Lu4(Te4O10)(SO4)4 (space group P-1) was studied in r2SCAN meta-GGA, where its DOS effective mass md* of the conduction band equals 3.2 m_0, its effective DOS Nc (T = 300 K) equals 1.4e+20 per cm³, its energy separation to the next conduction band equals 0.58 eV, its hole eff. mass equals 8.4 m_0, its valence-band density-of-states effective mass equals 8.0 m_0 and its hole effective density of states (Nv) at 300 K equals 5.7e+20 per cm³.

YHCl2 (space group P63/mmc) was studied in r2SCAN+rVV10, where its DOS effective mass md* of the conduction band equals 6.7 m_0, its effective DOS Nc (T = 300 K) equals 4.3e+20 per cm³, its energy separation to the next conduction band equals 0.00 eV, its hole eff. mass equals 1.7 m_0, its valence-band density-of-states effective mass equals 2.0 m_0 and its hole effective density of states (Nv) at 300 K equals 6.9e+19 per cm³.

Within r2SCAN meta-GGA, RbAg2F4 (space group C2/c) is found to have a DOS effective mass md* of the conduction band of 9.5 m_0, an effective DOS Nc (T = 300 K) of 7.4e+20 per cm³, an energy distance to the next-lowest conduction band with the same spin orientation of 0.00 eV, a hole eff. mass of 18 m_0, a valence-band density-of-states effective mass of 17 m_0 and a hole effective density of states (Nv) at 300 K of 1.8e+21 per cm³.

xenon difluoride (XeF2) (space group I4/mmm) was studied in r2SCAN+rVV10, where its DOS effective mass md* of the conduction band equals 2.4 m_0, its effective DOS Nc (T = 300 K) equals 9.2e+19 per cm³, its energy separation to the next conduction band equals 4.76 eV, its hole eff. mass equals 2.1 m_0, its valence-band density-of-states effective mass equals 3.3 m_0 and its hole effective density of states (Nv) at 300 K equals 1.5e+20 per cm³.

Sr2Cu(SeO3)2Cl2 (space group P2_1/c) was studied in r2SCAN meta-GGA, where its DOS effective mass md* of the conduction band equals 15 m_0, its effective DOS Nc (T = 300 K) equals 1.4e+21 per cm³, its energy distance to the next-lowest conduction band with the same spin orientation equals 0.00 eV, its hole eff. mass equals 14 m_0, its valence-band density-of-states effective mass equals 7.5 m_0 and its hole effective density of states (Nv) at 300 K equals 5.2e+20 per cm³.

Ba2Cu7(AsO4)6 (space group P-1) was studied in r2SCAN meta-GGA, where its DOS effective mass md* of the conduction band equals 8.1 m_0, its effective DOS Nc (T = 300 K) equals 5.8e+20 per cm³, its energy distance to the next-lowest conduction band with the same spin orientation equals 0.03 eV, its separation between the spin-up and spin-down conduction band minima equals 0.02 eV, its hole eff. mass equals 14 m_0 and its valence-band density-of-states effective mass equals 5.9 m_0.

Within r2SCAN meta-GGA, Tl3Cd2SbO6 (space group C2/m) is found to have a DOS effective mass md* of the conduction band of 0.31 m_0, an effective DOS Nc (T = 300 K) of 4.4e+18 per cm³, an energy separation to the next conduction band of 1.73 eV, a hole eff. mass of 0.78 m_0, a valence-band density-of-states effective mass of 1.5 m_0 and a hole effective density of states (Nv) at 300 K of 4.7e+19 per cm³.

Within r2SCAN+rVV10, matlockite-type CaIF (space group P4/nmm) is found to have a DOS effective mass md* of the conduction band of 1.6 m_0, an effective DOS Nc (T = 300 K) of 4.9e+19 per cm³, an energy separation to the next conduction band of 0.00 eV, a hole eff. mass of 0.88 m_0, a valence-band density-of-states effective mass of 7.5 m_0 and a hole effective density of states (Nv) at 300 K of 5.2e+20 per cm³.

Within r2SCAN+rVV10, Na2LiNp3Se6 (space group C2/m) is found to have a DOS effective mass md* of the conduction band of 0.67 m_0, an effective DOS Nc (T = 300 K) of 1.4e+19 per cm³, an energy distance to the next-lowest conduction band with the same spin orientation of 0.24 eV, a separation between the spin-up and spin-down conduction band minima of 0.60 eV, a hole eff. mass of 1.5 m_0 and a valence-band density-of-states effective mass of 1.5 m_0.

manganese tetrafluoride (MnF4) (space group I4_1/a) was studied in r2SCAN+U, where its DOS effective mass md* of the conduction band equals 7.0 m_0, its effective DOS Nc (T = 300 K) equals 4.7e+20 per cm³, its energy distance to the next-lowest conduction band with the same spin orientation equals 0.00 eV, its hole eff. mass equals 23 m_0, its valence-band density-of-states effective mass equals 11 m_0 and its hole effective density of states (Nv) at 300 K equals 9.7e+20 per cm³.

ZnAu2F12 (space group C2/c) was studied in r2SCAN meta-GGA, where its DOS effective mass md* of the conduction band equals 9.0 m_0, its effective DOS Nc (T = 300 K) equals 6.8e+20 per cm³, its energy separation to the next conduction band equals 0.01 eV, its hole eff. mass equals 9.2 m_0, its valence-band density-of-states effective mass equals 16 m_0 and its hole effective density of states (Nv) at 300 K equals 1.6e+21 per cm³.

Within r2SCAN+rVV10, Li3DyHo2Te6 (space group C2/m) is found to have a DOS effective mass md* of the conduction band of 1.1 m_0, an effective DOS Nc (T = 300 K) of 2.8e+19 per cm³, an energy separation to the next conduction band of 0.40 eV, a hole eff. mass of 0.59 m_0, a valence-band density-of-states effective mass of 1.8 m_0 and a hole effective density of states (Nv) at 300 K of 6e+19 per cm³.

C11H10N2O5 (space group P-1) was studied in r2SCAN+rVV10, where its DOS effective mass md* of the conduction band equals 7.1 m_0, its effective DOS Nc (T = 300 K) equals 4.7e+20 per cm³, its energy separation to the next conduction band equals 0.11 eV, its hole eff. mass equals 44 m_0, its valence-band density-of-states effective mass equals 18 m_0 and its hole effective density of states (Nv) at 300 K equals 1.9e+21 per cm³.

Within r2SCAN meta-GGA, TlWAsO6 (space group Ima2) is found to have a DOS effective mass md* of the conduction band of 1.3 m_0, an effective DOS Nc (T = 300 K) of 3.8e+19 per cm³, an energy separation to the next conduction band of 0.87 eV, a hole eff. mass of 3.4 m_0, a valence-band density-of-states effective mass of 7.2 m_0 and a hole effective density of states (Nv) at 300 K of 4.9e+20 per cm³.

Within r2SCAN meta-GGA, RbLiGa2H8 (space group R-3) is found to have a DOS effective mass md* of the conduction band of 2.1 m_0, an effective DOS Nc (T = 300 K) of 7.7e+19 per cm³, an energy separation to the next conduction band of 0.35 eV, a hole eff. mass of 1.8 m_0, a valence-band density-of-states effective mass of 5.7 m_0 and a hole effective density of states (Nv) at 300 K of 3.4e+20 per cm³.

Within r2SCAN+rVV10, RbSeBr3 (space group P1) is found to have a DOS effective mass md* of the conduction band of 3.6 m_0, an effective DOS Nc (T = 300 K) of 1.7e+20 per cm³, an energy separation to the next conduction band of 0.44 eV, a hole eff. mass of 5.5 m_0, a valence-band density-of-states effective mass of 6.5 m_0 and a hole effective density of states (Nv) at 300 K of 4.2e+20 per cm³.